Computed values

When cubic Ba2AlRuO6 (Fm-3m) is calculated with r2SCAN shifted to the HSE06 gap, the long-wavelength refractive index is 2.42, the electronic dielectric constant is 5.87, the index of refraction at 589 nm is 2.71, the direct absorption onset at α = 1 μm⁻¹ is 2.61 eV, the theoretical energy difference ΔE (absorption onset minus band gap) is 0.61 eV and the direct absorption onset at α = 10 μm⁻¹ is 2.69 eV.

We ran r2SCAN+rVV10 shifted to the HSE06 gap on BiCdO2F (P21/m) and found that its long-wavelength refractive index is 2.04, its electronic dielectric constant is 4.14, its index of refraction at 589 nm is 2.10, its birefringence Δn at long wavelengths is 0.092, its refractive-index anisotropy at 589 nm is 0.106 and its Abbe value is 23.